Ta3N5 (110)/Li3N (10-10) stack by r2SCAN+rVV10 with HSE06 band edges -> valence offset (film less substrate) -0.63 eV, conduction offset (film less substrate) -0.40 eV
LiCoO2 (0001)/rhombohedral Al2O3 (0001) stack by r2SCAN+rVV10 with HSE06 band edges -> valence offset (film less substrate) 0.0243 eV, conduction offset (film less substrate) -3.92 eV
P-4m2 AlInAs2(100) [zincblende (110)] on F-43m CdSe(110) by HSE06 (remark: not checked against measurements) -> valence offset (film less substrate) 0.82 eV, conduction offset (film less substrate) 0.84 eV
MgCl2 (0001)/Mg3Nb6O11 (10-10) stack by r2SCAN+rVV10 with HSE06 band edges -> valence offset (film less substrate) -4.36 eV, conduction offset (film less substrate) 1.46 eV
La2Pd2O5 (110)/monoclinic Ga2O3 (100) stack by r2SCAN+rVV10 with HSE06 band edges -> valence offset (film less substrate) 2.10 eV, conduction offset (film less substrate) 0.796 eV
MgAl2O4 (110)/orthorhombic SrZrO3 (001) stack by r2SCAN+rVV10 with HSE06 band edges -> valence offset (film less substrate) -0.13 eV, conduction offset (film less substrate) 1.83 eV
P-4m2 InGaP2(112) [zincblende (110)] on I-42d ZnSnP2(110), fit 3 by r2SCAN+rVV10 with dielectric-dependent hybrid r2SCAN band edges (remark: not checked against measurements) -> valence offset (film less substrate) -0.06 eV, conduction offset (film less substrate) 0.05 eV
CdSnP2 (110)/CuBr (110) stack by r2SCAN+rVV10 (remark: not checked against measurements) -> valence offset (film less substrate) -0.53 eV, conduction offset (film less substrate) -0.56 eV
InGaP2 (112) [zincblende (110)]/ZnGeAs2 (110) stack, coincidence cell 2 by HSE06 (remark: not checked against measurements) -> valence offset (film less substrate) -0.44 eV, conduction offset (film less substrate) 0.31 eV
ZnSe (100)/GaP (100) stack, coincidence cell 2 by HSE06 -> valence offset (film less substrate) -0.11 eV
R3m RbIO3(11-20) on Cmcm Sr2Ta2O7(010) by r2SCAN+rVV10 with HSE06 band edges -> valence offset (film less substrate) 1.01 eV, conduction offset (film less substrate) 0.245 eV
I-42d AgGaSe2(101) on R-3m CuRhO2(01-12) by r2SCAN+rVV10 with HSE06 band edges -> valence offset (film less substrate) 0.07 eV, conduction offset (film less substrate) -0.83 eV
Pnma Ca2SiO4(010) on R-3c Ga2O3(01-12) by r2SCAN+rVV10 with HSE06 band edges -> valence offset (film less substrate) 0.04 eV, conduction offset (film less substrate) 1.33 eV
InGaSb2 (100) [zincblende (110)]/Xe (100) stack by r2SCAN+rVV10 with HSE06 band edges -> valence offset (film less substrate) 3.75 eV, conduction offset (film less substrate) -3.10 eV
PtS (101)/CdCl2 (0001) stack by r2SCAN+rVV10 with HSE06 band edges -> valence offset (film less substrate) 2.73 eV, conduction offset (film less substrate) -0.561 eV
CaPdF6 (01-12)/SiGe (110) stack by r2SCAN+rVV10 with HSE06 band edges -> valence offset (film less substrate) -3.54 eV, conduction offset (film less substrate) -0.115 eV
Ba2In2O5 (100)/Cu2ZnGeTe4 (001) stack by r2SCAN+rVV10 with HSE06 band edges -> valence offset (film less substrate) -1.40 eV, conduction offset (film less substrate) 0.390 eV
hexagonal MoTe2 (0001)/YVO4 (100) stack by r2SCAN+rVV10 with HSE06 band edges -> valence offset (film less substrate) 3.24 eV, conduction offset (film less substrate) -0.01 eV
CaF2 (111)/CaO (100) stack by r2SCAN+rVV10 with HSE06 band edges -> valence offset (film less substrate) -3.83 eV, conduction offset (film less substrate) 0.352 eV
I-42d AgAlS2(110) on I-42d MgGeP2(110) by HSE06 (remark: not checked against measurements) -> valence offset (film less substrate) -0.85 eV, conduction offset (film less substrate) 0.25 eV
I4/mmm Na4OI2(001) on F-43m InP(110) by r2SCAN+rVV10 with HSE06 band edges -> valence offset (film less substrate) -0.234 eV, conduction offset (film less substrate) 2.11 eV
PtO2 (110)/ThNiSn (100) stack by r2SCAN+rVV10 with HSE06 band edges -> valence offset (film less substrate) -1.01 eV, conduction offset (film less substrate) 0.866 eV
P4/nmm ThOTe(001) on P-421m BaTe3(001) by r2SCAN+rVV10 with HSE06 band edges -> valence offset (film less substrate) 0.97 eV, conduction offset (film less substrate) 0.13 eV
cubic ZnS (110)/AlN (11-20) stack by r2SCAN+rVV10 with HSE06 band edges -> valence offset (film less substrate) 0.690 eV, conduction offset (film less substrate) -1.55 eV